Calculated properties

CdSiN2 in No. 122, 15 GPa | r²SCAN | minimum optical phonon frequency ω_min at the Γ point (imaginary modes negative): 135.2 cm-1 | mean high-frequency relative permittivity: 5.185 | directionally averaged long-wavelength refractive index: 2.277 | optical birefringence (extraordinary minus ordinary): -0.058
Ti4Co3Cu in No. 47 | EAM (force field) | minimum optical phonon frequency ω_min at the Γ point (imaginary modes negative): 19.67 cm-1
In2Ga2BAs5 in No. 119 | MACE-MPA-0 (machine-learned potential) | minimum optical phonon frequency ω_min at the Γ point (imaginary modes negative): 44.32 cm-1
Hf2GaAs3 in P-4m2 | PBEsol | minimum optical phonon frequency ω_min at the Γ point (imaginary modes negative): 76.84 cm-1 | phonon resistivity ρph perpendicular to c at T = 300 K: 20.66 uOhm cm | c-axis electron-phonon resistivity at 300 K: 83.26 uOhm cm | electron-phonon coupling constant λ: 0.417 | electron MFP at 300 K: 7.640 nm
V2Pd3Pt3 in Pmmm | SevenNet-0 (machine-learned potential) | minimum optical phonon frequency ω_min at the Γ point (imaginary modes negative): 62.68 cm-1
Ag2ZnSe4 in No. 88, cell parameters taken from Ag2CdSe4 | r²SCAN | minimum optical phonon frequency ω_min at the Γ point (imaginary modes negative): -40.74 cm-1
MgSiPAs in No. 24 | PET-MAD-S 1.6 (machine-learned potential) | minimum optical phonon frequency ω_min at the Γ point (imaginary modes negative): 108.7 cm-1
rhombohedral dibismuth triselenide, ε_[0001] = -1.5%, uniaxial | PET-OMAD-S+D3(BJ) (machine-learned potential) | minimum optical phonon frequency ω_min at the Γ point (imaginary modes negative): 49.51 cm-1
TiCo5 in No. 189 | PET-OMat-S (machine-learned potential) | minimum optical phonon frequency ω_min at the Γ point (imaginary modes negative): 152.9 cm-1
Mo2WAl in No. 123 | LDA | minimum optical phonon frequency ω_min at the Γ point (imaginary modes negative): 136.3 cm-1
CaAl2S4 in R-3m | HSE06+D3 | minimum optical phonon frequency ω_min at the Γ point (imaginary modes negative): 54.92 cm-1
C15H10O2 in No. 2, 2 GPa | rVV10 (remark: doubtful: the cell isn't fully relaxed) | minimum optical phonon frequency ω_min at the Γ point (imaginary modes negative): 40.69 cm-1
ordered AlP0.6As0.4 in No. 160 | r²SCAN | minimum optical phonon frequency ω_min at the Γ point (imaginary modes negative): 60.07 cm-1 | average lattice thermal conductivity at 300 K: 52.94 W/m-K | in-plane (⊥ c) lattice thermal conductivity at 300 K: 63.34 W/m-K | orientation-averaged phonon thermal conductivity at 300 K for isotopically pure material: 52.94 W/m-K
Sb2SiO5 in No. 36 | PBEsol | minimum optical phonon frequency ω_min at the Γ point (imaginary modes negative): 46.66 cm-1 | mean high-frequency relative permittivity: 4.834 | directionally averaged long-wavelength refractive index: 2.199
Mg4Au4Cd3Ga in No. 215 | PBEsol | minimum optical phonon frequency ω_min at the Γ point (imaginary modes negative): 55.66 cm-1
BaTiIrGa in No. 216 | PBEsol | minimum optical phonon frequency ω_min at the Γ point (imaginary modes negative): 89.48 cm-1
Ag2ZnPbTe4 in No. 121, 3 GPa | HSE06 | minimum optical phonon frequency ω_min at the Γ point (imaginary modes negative): 24.18 cm-1
NaK2F3 in I4/mmm | PET-MAD-S 1.6 (machine-learned potential) | minimum optical phonon frequency ω_min at the Γ point (imaginary modes negative): 22.05 cm-1
Y2CuZnAs2O2 in No. 115, +2.4% biaxial (110) strain at constant perpendicular cell length | HSE06 | minimum optical phonon frequency ω_min at the Γ point (imaginary modes negative): 36.93 cm-1
TiV2MoO6 in No. 146 | PET-OMat-S (machine-learned potential) | minimum optical phonon frequency ω_min at the Γ point (imaginary modes negative): 190.5 cm-1
ZnCd3S3Se in No. 156, 1 GPa | SG4 | minimum optical phonon frequency ω_min at the Γ point (imaginary modes negative): 28.48 cm-1
TaW4 in No. 139 | PET-OMAD-S (machine-learned potential) | minimum optical phonon frequency ω_min at the Γ point (imaginary modes negative): 102.2 cm-1
AlGe2Sb in I-42d, +0.8% biaxial strain in the (001) plane | HSE06 | minimum optical phonon frequency ω_min at the Γ point (imaginary modes negative): 69.09 cm-1
WMo2S5Te in P3m1, -0.5% biaxial strain in the (0001) plane | GFN1-xTB (tight binding) (remark: doubtful: it relaxed to a cell whose proportions differ from the given one's by over 8%) | minimum optical phonon frequency ω_min at the Γ point (imaginary modes negative): 20.92 cm-1
AgAl2S3I in Cm | PBEsol | minimum optical phonon frequency ω_min at the Γ point (imaginary modes negative): 28.15 cm-1 | mean high-frequency relative permittivity: 5.498 | directionally averaged long-wavelength refractive index: 2.345
MgCd7SSe7 in No. 156, -1.5% biaxial strain parallel to (0001) | PET-OMAD-S+D3(BJ) (machine-learned potential) | minimum optical phonon frequency ω_min at the Γ point (imaginary modes negative): 14.39 cm-1
Na2PdH6 in No. 225, ε_[001] = +1%, uniaxial | PBEsol | minimum optical phonon frequency ω_min at the Γ point (imaginary modes negative): 139.6 cm-1 | mean high-frequency relative permittivity: 3.625 | directionally averaged long-wavelength refractive index: 1.904 | optical birefringence (extraordinary minus ordinary): -0.001
Y3Al2InN6 in C2/m, on the lattice of Y3Sc2InN6 | r²SCAN | minimum optical phonon frequency ω_min at the Γ point (imaginary modes negative): -312.4 cm-1 | mean high-frequency relative permittivity: 7.759 | directionally averaged long-wavelength refractive index: 2.786
Ga3BP4 in No. 115 | MACE-MPA-0+D3(BJ) (machine-learned potential) | minimum optical phonon frequency ω_min at the Γ point (imaginary modes negative): 77.98 cm-1
PdAgZn2 in No. 225 | HSE06 | minimum optical phonon frequency ω_min at the Γ point (imaginary modes negative): 112.9 cm-1
In3GaSb4 in Pmm2 | r²SCAN | minimum optical phonon frequency ω_min at the Γ point (imaginary modes negative): 39.67 cm-1 | average lattice thermal conductivity at 300 K: 11.67 W/m-K | orientation-averaged phonon thermal conductivity at 300 K for isotopically pure material: 11.74 W/m-K
trilithium antimonide in No. 225, shear strain of +2.4% between the [110] and [001] directions | SevenNet-0 (machine-learned potential) | minimum optical phonon frequency ω_min at the Γ point (imaginary modes negative): 141.0 cm-1